{"compound": "cubic Cu7 Zn1", "space_group": "Fm3̄m", "method": "GFN1-xTB (tight binding)", "unit cell volume (Z = 4) [Å³]": 459.7}
{"compound": "orthorhombic Al1 Nb1 O4", "space_group": "Imm2", "method": "DFT-PBE", "volume of the conventional unit cell [Å³]": 203.3, "number of atoms in the cell": 12}
{"compound": "cubic Ca3 Ga4 Pd4", "space_group": "I4̄3m", "method": "DFT-r2SCAN", "unit-cell volume [Å³]": 456.5, "number of atoms in the cell": 22}
{"compound": "Zn5S4Te", "space_group": "I-4", "method": "SevenNet-l3i5 (machine-learned potential)", "volume of the unit cell [Å³]": 438.8, "number of formula units Z": 2, "volume per atom [Å³]": 21.94}
{"compound": "tetragonal Hf3 Nb2 O10", "space_group": "I4/mmm", "method": "DFT-r2SCAN", "volume of the unit cell (Z = 2) [Å³]": 314.5, "volume per atom [Å³]": 10.48}
{"compound": "trigonal Ge1 I1 K1 O6", "space_group": "P312", "method": "MACE-MPA-0 (machine-learned potential)", "volume of the unit cell [Å³]": 141.0, "number of atoms in the cell": 9}
{"compound": "monoclinic Cr1 Fe1 O8 V2", "space_group": "C2/m", "method": "r2SCAN+U", "conventional cell volume [Å³]": 574.1, "number of atoms in the cell": 48}
{"compound": "tetragonal Al2 Ta1 Ti1", "space_group": "P4/mmm", "method": "DFT-PBEsol", "cell volume V [Å³]": 193.0, "number of atoms in the cell": 12, "volume per atom [Å³]": 16.08}
{"compound": "rhombohedral O6 Pb1 Sc2 Sn1", "space_group": "R3̄", "method": "BLYP", "conventional cell volume (hexagonal axes, Z = 3) [Å³]": 458.8}
{"compound": "orthorhombic Bi1 Cu4 In2 Sn1", "space_group": "Pmm2", "method": "DFT-r2SCAN", "volume of the unit cell [Å³]": 152.8, "number of atoms in the cell": 8}
{"compound": "triclinic Al2 Ir1 Ti2", "space_group": "P1̄", "method": "SevenNet-l3i5 (machine-learned potential)", "remark": "doubtful: it relaxed to a cell whose proportions differ from the given one's by over 8%", "cell volume (Z = 1) [Å³]": 75.69, "volume per atom [Å³]": 15.14}
{"compound": "monoclinic Ba6 S5", "space_group": "C2/m", "method": "DFT-r2SCAN", "volume of the conventional unit cell [Å³]": 798.1, "number of formula units Z": 2, "volume per atom [Å³]": 36.28}